r²SCAN+rVV10 gives orthorhombic sulfur(IV) oxide [Aea2, orthorhombic] a theoretical E_g of 2.81 eV. r²SCAN+rVV10 predicts that tetragonal Cs5AuPoO2 [P4/mmm, tetragonal] has a principal component of the electric field gradient at the polonium site of 3.17 ×10²¹ V/m², a (V_xx − V_yy)/V_zz at the Po site of 0.00, a principal component of the electric field gradient at the oxygen site of 11.0 ×10²¹ V/m², a (V_xx − V_yy)/V_zz at the O site of 0.00, a magnitude of e²qQ/h at the O site of 6.82 MHz and an O NQR frequency ν_NQR (highest line) of 2.04 MHz. DFT-r2SCAN predicts that monoclinic LaN2 [C2/c, monoclinic] has a wavelength of the dip in reflectivity of 490 nm and a minimum reflectance of the dip of 19 %. r²SCAN with HSE06 band edges gives aluminum in an interstitial position in rutile (titania) (in the growth that favours it most) (remark: further charges may be stable) a formation energy at the VBM for charge state +3 of -7.94 eV and a formation energy at the VBM for charge state +2 of -4.73 eV. DFT-r2SCAN predicts that ZnSnO3 [R-3c] has a m_h* (ab plane) of 1.8 m_0 and a hole effective mass along the c axis of 9.5 m_0. DFT-r2SCAN gives ZnAl2Se2S2 [C2] (at 300 K) a phononic part of the thermal conductivity for heat flow along the crystallographic a axis of 9.5 W/mK, a κ_ph ∥ b of 12 W/mK and a κ_ph ∥ c of 10 W/mK. DFT (LDA) predicts that tetragonal BeHgSi2As4 [I-4, tetragonal] (remark: doubtful) has a CBM effective mass of 0.09 m_0. r²SCAN+rVV10 with HSE06 band edges gives the selenium self-interstitial in cubic Mg3HgSe4 [P-43m, cubic] (in the growth that favours it most) a formation energy at the VBM for charge state +4 of 1.12 eV, a formation energy at the VBM for charge state +3 of 0.92 eV, a formation energy at the VBM for charge state +2 of 0.59 eV, a formation energy at the VBM for charge state +1 of 0.97 eV, a formation energy at the VBM for charge state 0 of 1.50 eV and a formation energy at the VBM for charge state -1 of 4.41 eV. DFT-r2SCAN gives monoclinic Mg2AgAl2 [C2/m, monoclinic] a 4d orbital population per Ag atom (occupied states) of 9.8, a centre of gravity of the occupied Ag 4d states with respect to the Fermi energy of -5.69 eV, a 3p orbital population per Al atom (occupied states) of 2.8 and a centre of gravity of the occupied Al 3p states with respect to the Fermi energy of -3.40 eV. r²SCAN+rVV10 with HSE06 band edges predicts that trigonal SrMg2Sb2(0001)/orthorhombic InGaN2(100) [wurtzite (11-20)] has a barrier height for holes going from the film to the substrate of 0.625 eV and a barrier height for electrons going from the substrate to the film of 0.325 eV. DFT-r2SCAN predicts that hexagonal ScNbSnC [P-6m2, hexagonal] has a V/N of 16.6 Å3/atom. MACE-MPA-0+D3(BJ) (machine-learned potential) gives BiSbTe2S [P2/m] a V/N of 30.1 Å3/atom. DFT-r2SCAN gives ZnCoON [P4/nmm] a magnetization M of 0.00 Bohr magnetons per atom. DFT-r2SCAN gives a (001) slab of tetragonal SrGa2Al2 [I4/mmm, tetragonal] a specific surface energy of 0.97 J/m². r²SCAN+rVV10 gives TiO2-Ta2O5-ZnO glass (molar ratio 78.5:7.5:14) (remark: a learned potential made the glass) an average O Born effective charge Z* of -2.59 e, an average Ta Born effective charge Z* of 6.34 e, an average Ti Born effective charge Z* of 5.24 e and an average Zn Born effective charge Z* of 2.42 e. r²SCAN with HSE06 band edges gives N on O's site in ZnWO4 [P2/c] (site 4g at 0.24 0.12 0.6) (remark: further charges may be stable) an unpaired electron count at charge +3 of 0.00, an unpaired electron count at charge +2 of 1 and an unpaired electron count at charge -1 of 0.00.